Crystal, Space group, Case, Method, Remark, Result, measured
orthorhombic yttrium indium oxide, -, "(001) biaxial strain, ε = -1.5%", PBEsol, -, "energy relative to the unstrained cell 4.833 meV/atom; mean in-plane stress, positive in tension -4.084 GPa", -
Na3Mg2WO6, "C2/m, #12", -, r²SCAN+U, -, electron density of states mass 8.6 m_e; effective density of conduction states at 300 K 6.3e+20 per cm³; distance to the next conduction band of its spin 0.05 eV; hole mass 19 m_e; hole density of states mass 20 m_e; effective density of valence states at 300 K 2.2e+21 per cm³, -
CrV(PO4)2F2, "P-1, #2", for T = 600 K, r²SCAN+U, -, frequency below which heat is carried (50%) 88 cm-1; frequency below which heat is carried (90%) 346 cm-1, -
"F-43m CdS(110) on P4/nmm LaCuOSe(100), fit 2", -, -, r²SCAN+rVV10 with HSE06 band edges, -, valence offset (film less substrate) -1.37 eV; conduction offset (film less substrate) -1.88 eV, -
LiCuCO3, "P21/c, #14", Mg substitutional on Cu, r²SCAN with HSE06 band edges, further charges may be stable, transition level above valence band (+1/-1) 2.18 eV; transition level below conduction band (+1/-1) 1.38 eV, -
tin niobate (SnNb2O6), "C2/c, #15", "vacant O site, Wyckoff site 8f, x = 0.07, y = 0.08, z = 0.59", DD-RSH-CAM, further charges may be stable, transition level above valence band (+2/+1) 1.83 eV; transition level below conduction band (+2/+1) 1.00 eV; transition level above valence band (+1/0) 2.22 eV; transition level below conduction band (+1/0) 0.61 eV, -
BaLaCuCoO5, "P4mm, #99", -, r²SCAN+U, -, electron effective mass 0.99 m_e, -
WRuIr2, "Ama2, #40", -, r2SCAN, doubtful, density of states within about 0.2 eV of the Fermi level 0.375 states/eV per atom, -
Li2GeTeO6, "R3, #146", -, r2SCAN, -, electron density of states mass 0.56 m_e; effective density of conduction states at 300 K 1e+19 per cm³; distance to the next conduction band 3.09 eV; hole mass 6.1 m_e; hole density of states mass 18 m_e; effective density of valence states at 300 K 1.9e+21 per cm³, -
Li3CoH6, "C2/m, #12", -, r2SCAN, -, mean Bader basin volume (Li) 3.4 Å³; mean Bader basin volume (Co) 11.7 Å³; mean Bader basin volume (H) 8.1 Å³, -
Mg2Au8Ga, Immm, -, r2SCAN, -, reflectance (450 nm) 66 %; reflectance (550 nm) 71 %; reflectance (633 nm) 75 %; reflectance (650 nm) 76 %, -
AgV2O6, "P-1, #2", -, r2SCAN, -, mean phonon frequency (Ag) 142 cm-1; mean phonon frequency (V) 351 cm-1; mean phonon frequency (O) 432 cm-1, -
Tm2ZnS4, Pnma, -, r2SCAN, 4f levels left out, energy above hull 10 meV/atom; density 5.47 g/cm³, density = 5.43 g/cm³ (olivine type)
V5Mo3, "Pmm2, #25", -, r²SCAN+SOC, -, volume 14 Å³/atom, -
ordered Al0.5Ga0.5Te, "Cm, #8", -, r²SCAN+D3(BJ), -, lowest optical phonon at the zone centre (negative if imaginary) 42.24 cm⁻¹, -
TiGeO4, P2/c, -, "r²SCAN, quasi-harmonic to first order", -, mean linear thermal expansion at 300 K by r2SCAN 6.2 10⁻⁶/K; mean linear thermal expansion from 300 to 1000 K by r2SCAN 7.8 10⁻⁶/K; mean Grüneisen parameter at 300 K by r2SCAN 1.47; thermal pressure coefficient at 300 K by r2SCAN 4.45 MPa/K, -